Compound & Symmetry & Functional & Remark & Result \\
\hline
HfTi3O8 & P2 & PBE & - & cell volume (12 atoms) 131.7 Å³; volume per atom 10.98 Å³ \\
RbCaSbBr6 & P312 & HSE06 & - & volume of the unit cell (Z = 1) 363.7 Å³ \\
GaAlP2 & R3m & GFN1-xTB (tight binding) & - & conventional cell volume (hexagonal axes) 262.9 Å³; number of atoms in the cell 12 \\
Sc6Cu5Au & Cmmm & r²SCAN & - & conventional cell volume (Z = 2) 417.1 Å³ \\
HgZn7S8 & Pm & Stillinger-Weber (force field) & - & unit-cell volume 327.5 Å³; number of formula units Z 1; volume per atom 20.47 Å³ \\
NbFeOsAl & F-43m & r²SCAN & - & unit-cell volume 222.9 Å³; number of atoms in the cell 16 \\
SrNi2Ga2 & I4/mmm & PBEsol & - & cell volume V 176.4 Å³; number of atoms in the cell 10 \\
Gd5Au2Sb & I4/mcm & r²SCAN & - & cell volume V 873.3 Å³; number of formula units Z 4 \\
In4Al2As3Sb3 & P3m1 & r²SCAN & - & unit-cell volume (12 atoms) 357.6 Å³ \\
GeSiS3 & P21/c & r2SCAN+rVV10 & - & volume of the unit cell (Z = 4) 463.8 Å³; volume per atom 23.19 Å³ \\
Ti2Ga & P63/mmc & PBEsol & - & cell volume V (Z = 2) 93.42 Å³ \\
Sn2GeO2 & I-4m2 & LDA & - & unit cell volume (Z = 2) 190.5 Å³ \\
Sn2Si3Ge5C10 & C2 & PBE & - & unit cell volume 499.7 Å³; number of formula units Z 2; volume per atom 12.49 Å³ \\
Ca3Pd4B4C3 & I4/mmm & r2SCAN+rVV10 & - & unit cell volume 378.8 Å³; number of atoms in the cell 28 \\
SiP & P4/m & r²SCAN & - & volume of the conventional unit cell (Z = 12) 602.4 Å³; volume per atom 25.10 Å³ \\
Ta3W2 & I4/mmm & r²SCAN & - & unit cell volume (10 atoms) 170.7 Å³ \\
Ta6InSn & Pm-3 & PBEsol & - & volume of the conventional unit cell (8 atoms) 145.9 Å³ \\
NaNbS2 & P63/mmc & PBE & - & conventional cell volume (Z = 2) 144.1 Å³; volume per atom 18.01 Å³ \\
Zr2AuAg & Pmmm & HISS+SOC & doubtful: it relaxed to a cell whose proportions differ from the given one's by over 8% & conventional cell volume 78.38 Å³; number of formula units Z 1 \\
Zr3Si3N8 & R-3m & revPBE & - & unit cell volume (hexagonal axes) 470.9 Å³; number of atoms in the cell 42 \\
Cd4BrCl7 & Pm & r2SCAN+D4 & - & unit cell volume 308.0 Å³; number of formula units Z 1 \\
LiV4O5 & P-1 & r²SCAN & - & unit cell volume 186.8 Å³; number of formula units Z 2 \\
VFe2Rh & I4/mmm & r²SCAN & doubtful & unit cell volume 103.1 Å³; number of atoms in the cell 8 \\
Rb2Si2Se5 & C2/c & PBEsol & - & unit-cell volume (Z = 8) 2329 Å³ \\
WCu2Co & R-3m & r²SCAN & - & unit cell volume (hexagonal axes) 155.3 Å³; number of formula units Z 3 \\
L12 ScGa3 & Pm-3m & PBEsol & - & cell volume (4 atoms) 66.51 Å³ \\
C14H20N6O8S2Zn & P-1 & r2SCAN+rVV10 & - & conventional cell volume 493.2 Å³; number of atoms in the cell 51; volume per atom 9.670 Å³ \\
ScMnSi & Pnma & r²SCAN & - & unit-cell volume (12 atoms) 201.0 Å³ \\
SnSi9C2 & Cm & GFN1-xTB (tight binding) & - & unit cell volume 439.4 Å³; number of atoms in the cell 24 \\
Pb3Sn2HgTe6 & C2/m & r²SCAN & - & volume of the unit cell 789.4 Å³; number of formula units Z 2 \\
Ba2CoAgN & P4/mmm & r²SCAN & - & unit cell volume 121.0 Å³; number of atoms in the cell 5 \\
Sn4Ge3C & P-43m & PET-OMAD-S (machine-learned potential) & - & cell volume 199.1 Å³; number of atoms in the cell 8 \\